Simulation summary

Within r2SCAN+rVV10, Lu3AlO6 (Cmc21, #36) is found to have a magnetic moment of 0.00 μB per formula unit.

MnWO4 (P2/c, #13) was studied in r2SCAN, where its magnetic moment equals 0.00 μB per formula unit.

BiCrO3 (C2/c, #15) was studied in PBE, where its magnetic moment equals 0.00 μB per formula unit.

Ni5SiB2 (I4/mcm, #140) was studied in r2SCAN, where its magnetic moment equals 0.00 μB per formula unit.

Within LDA, Mn2GeSn (P4/mmm, #123) (remark: not the ground state; doubtful: it relaxed to a cell whose proportions differ from the given one's by over 8%) is found to have a magnetic moment of 1.76 μB per formula unit.

Within r2SCAN, NaCuPt2O6 (Cmmm) is found to have a magnetic moment of 0.00 μB per formula unit.

Within r2SCAN+rVV10, Na2SnSe3 (P21/c, #14) is found to have a magnetic moment of 0.00 μB per formula unit.

TaCoPt2Al4 (P4/mmm, #123) was studied in PBEsol (remark: another spin order may be lower), where its magnetic moment equals 0.63 μB per formula unit.

Within r2SCAN, ZrGaAl2 (P4/mmm, #123) is found to have a magnetic moment of 0.00 μB per formula unit.

SrCoSb2S5 (P21, #4) was studied in r2SCAN, where its magnetic moment equals 0.00 μB per formula unit.

ErMo3 (P21/m, #11) was studied in r2SCAN (remark: 4f moments left out), where its magnetic moment equals 0.02 μB per formula unit.

NaCl-type ZrS was studied in r2SCAN, where its magnetic moment equals 0.00 μB per formula unit.